Task: estimate the DFT-HSE06 result for BaSrZnSe₃ (Pnma, No. 62).
Answer: calculated least direct gap 2.78 eV, calculated band gap with spin-orbit coupling 2.66 eV and calculated least direct gap with spin-orbit coupling 2.66 eV

Q: What does DFT-r2SCAN give for Sr2AlHO3 (I4mm)?
A: The electron density of states mass is 6.0 m_e, the effective density of conduction states at 300 K is 3.7e+20 per cm³, the distance to the next conduction band is 1.15 eV, the hole mass is 1.3 m_e, the hole density of states mass is 3.2 m_e and the effective density of valence states at 300 K is 1.4e+20 per cm³.

Q: What does DFT-r2SCAN give for IrSb₂ (P2₁/c, No. 14)?
A: The bulk modulus is 129 GPa.

Q: What does DFT-r2SCAN give for SrCuPuSe₄ (P2₁/m, No. 11)?
A: The energy above hull is 20 meV/atom, the cohesive energy is 4.15 eV/atom, the density is 6.88 g/cm³ and the formation energy with spin-orbit coupling is -1.429 eV/atom.

Task: estimate the DFT-r2SCAN result for distrontium iridium tetroxide (I4/mmm, No. 139).
Answer: width of hyperbolic range 1.13 eV and mean interband ε2 from 800 to 2500 nm 0.14

Q: What does DFT-HSE06 give for K2FeC4O4 (Fddd)?
A: The calculated band gap is 4.6 eV.

Task: estimate the DFT-r2SCAN result for LaYNi2Ge2 (P-3m1).
Answer: quadrupole coupling size (Ge) 16.5 MHz and highest NQR line (Ge) 2.74 MHz

Q: What does r2SCAN+U give for Li₃MnSbO₆ (C2, No. 5)?
A: The nearest neighbours (Mn–O) is 1.89 Å, the nearest neighbours (Sb–O) is 1.98 Å and the nearest neighbours (Li–O) is 2.00 Å.

Task: estimate the DFT-PBEsol result for TiIr2Cu (P4/mmm).
Answer: energy of formation -0.5 eV/atom

Task: estimate the DFT-r2SCAN result for HfTaFe₂ (P4/mmm, No. 123).
Answer: sizes of spin moments (with spin-orbit coupling, Fe) 1.41 μB

Q: What does DFT-r2SCAN give for pyrochlore praseodymium zirconate?
A: The electron density of states mass is 0.83 m_e, the effective density of conduction states at 300 K is 1.9e+19 per cm³, the distance to the next conduction band is 0.77 eV, the hole mass is 1.7 m_e, the hole density of states mass is 6.5 m_e and the effective density of valence states at 300 K is 4.1e+20 per cm³.

Task: estimate the DFT-r2SCAN result for Sr₂Ag₃ZnIn₄ (P-4m2, No. 115).
Answer: interband ε2 (0.5 eV) 69, interband ε2 (0.75 eV) 37, interband ε2 (1 eV) 27, interband ε2 (1.25 eV) 21, interband ε2 (1.5 eV) 22 and interband ε2 (2 eV) 13